{"formula": "antifluorite disodium telluride", "xc": "HSE06's gap, shifted by Allen-Heine-Cardona theory (PBEsol) and a learned potential's expansion (of a structure that only it relaxed)", "calculated bandgap energy E_g at 300 K [eV]": 2.55}
{"formula": "TiAg2Al", "sg": "P4mm", "xc": "WC", "volume per atom [Å³/atom]": 16}
{"formula": "ordered In0.5Ga0.5S0.5Se0.5", "sg": "P63mc", "case": "isolated sheet, 1L nanosheet", "xc": "PBE+D3(BJ)", "cleavage energy E_cl [J m-2]": 0.3}
{"formula": "Li3As", "sg": "P63/mmc", "xc": "DFT-PBE", "direction-averaged hole mass m_h (harmonic mean) [m₀]": 0.482}
{"formula": "MgIr3B4", "sg": "P63/m", "xc": "r²SCAN+rVV10", "max. plasma freq. [eV]": 4.11, "ω_p,max/ω_p,mid": 2.0}
{"formula": "LiMn2CrO6", "sg": "R3", "xc": "r²SCAN+U", "mass per unit volume [g cm⁻³]": 4.74}
{"formula": "Mg3SbBr3", "sg": "Pm-3m", "xc": "r²SCAN+rVV10", "formation energy from the elements [eV/atom]": -1.2}
{"formula": "GdMo2Al4", "sg": "I4/mmm", "xc": "DFT-r2SCAN", "maximum on-site magnetic moment [Bohr magnetons]": 7.14, "net magnetization [T]": 0.68, "abs(P(E_F)) [%]": 20, "energy advantage of parallel spin alignment over the best alternative arrangement [meV per magnetic atom]": 27}